First-principles data

tetragonal AlGaAs2(001) [zincblende (100)]/cubic ZnS(110) by r2SCAN+rVV10 with HSE06 band edges -> valence-band edge of AlGaAs2 above that of ZnS 1.26 eV, conduction-band edge of AlGaAs2 above that of ZnS -0.395 eV
SrV6O11 in Cc by r2SCAN+U -> rms atomic displacement of strontium per Cartesian direction at 298 K 0.093 Å, rms atomic displacement of vanadium per Cartesian direction at 298 K 0.062 Å, rms atomic displacement of oxygen per Cartesian direction at 298 K 0.075 Å